Calculated properties

Task: estimate the r2SCAN+rVV10 result for CsKCl$_6$ (space group P2/m, No. 10).
Answer: NN Cl–Cl separation 2.29 angstrom, minimum potassium–chlorine bond distance d$_{min}$ 3.31 angstrom and minimum cesium–chlorine bond distance d$_{min}$ 3.32 angstrom

Q: What does r²SCAN give for Bi$_7$O$_6$F$_9$ (space group Aem2, No. 39)?
A: The minimum bismuth–oxygen bond distance d$_{min}$ is 2.13 angstrom and the minimum bismuth–fluorine bond distance d$_{min}$ is 2.15 angstrom.

Task: estimate the r2SCAN+rVV10 result for AlHTe (space group P1, No. 1).
Answer: NN H–H separation 0.74 angstrom, NN Al–Al separation 2.56 angstrom and minimum aluminum–tellurium bond distance d$_{min}$ 2.67 angstrom

Task: estimate the r²SCAN result for Zr$_2$Fe$_2$Si$_2$C (space group C2/m, No. 12).
Answer: minimum iron–carbon bond distance d$_{min}$ 1.84 angstrom, minimum iron–silicon bond distance d$_{min}$ 2.31 angstrom and minimum zirconium–carbon bond distance d$_{min}$ 2.42 angstrom

Q: What does r2SCAN+rVV10 give for AuSe$_6$Cl$_2$ (space group P-1, No. 2)?
A: The NN Se–Se separation is 2.33 angstrom and the minimum gold–chlorine bond distance d$_{min}$ is 2.45 angstrom.

Task: estimate the r²SCAN result for Ho$_3$CuSiSe$_7$ (space group P6$_3$, No. 173).
Answer: minimum silicon–selenium bond distance d$_{min}$ 2.26 angstrom, minimum copper–selenium bond distance d$_{min}$ 2.34 angstrom and minimum holmium–selenium bond distance d$_{min}$ 2.84 angstrom

Task: estimate the r²SCAN result for MgCuAgIn (space group F-43m, No. 216).
Answer: minimum silver–indium bond distance d$_{min}$ 2.82 angstrom, minimum copper–indium bond distance d$_{min}$ 2.82 angstrom and minimum magnesium–copper bond distance d$_{min}$ 2.82 angstrom

Q: What does r²SCAN give for CuHgSBr (space group Pbam, No. 55)?
A: The minimum copper–sulfur bond distance d$_{min}$ is 2.24 angstrom, the minimum mercury–sulfur bond distance d$_{min}$ is 2.41 angstrom and the minimum copper–bromine bond distance d$_{min}$ is 2.42 angstrom.